Calculated properties

crystal  space group  system  functional  remark  result
HfPt2Ag  P4/mmm  -  r²SCAN  -  lattice constant a 3.439 Å; lattice constant c 5.740 Å; density 16.55 g/cm³; mean distance to the nearest neighbour 2.822 Å
CaAlO(BO3)  Ccc2  Ce_Ca, defect formation energy minimized over growth conditions  r2SCAN with HSE06 band edges  further charges may be stable  formation energy with Fermi level at valence band top (charge +2) -5.98 eV; formation energy with Fermi level at valence band top (charge +1) -3.94 eV; formation energy with Fermi level at valence band top (charge 0) 1.97 eV
Ti4InC2S  P-6m2  -  r²SCAN  -  interband ε2 (0.5 eV) 50; interband ε2 (0.75 eV) 52; interband ε2 (1 eV) 31; interband ε2 (1.25 eV) 22; interband ε2 (1.5 eV) 17; interband ε2 (2 eV) 21
Y3NbO7  C2221  -  r²SCAN  -  bulk modulus 146 GPa
CoHfF6  C2/m  -  r2SCAN+U+rVV10  -  hole mass (along a) 13 m_e
Hf2NbSb (101)  P4/mmm  outermost layer Hf, subsurface Sb and, on the other side, outermost layer Nb, subsurface Hf  r²SCAN  -  mean surface energy 1.81 J/m²; mean tensile surface stress averaged over directions 0.9 N/m
silicon-nitrogen glass (48 at.% Si and 52 at.% N, mass density 2.982 g cm⁻³)  -  -  r2SCAN+rVV10  a learned potential made the glass; this method failed its lab check; its conductivities tend to be low  Allen-Feldman thermal conductivity (600 K) 1.67 W/(m K)
ScPd5Zn4  P4/mmm  -  r²SCAN  -  resistivity times mean free path along worst axis 26.1 ×10⁻¹⁶ Ω m²